formula; symmetry; theory; remark; calculated lowest direct bandgap [eV]
K3PmHo2S6; C2/m, no. 12; HSE06; 4f levels left out; 3.60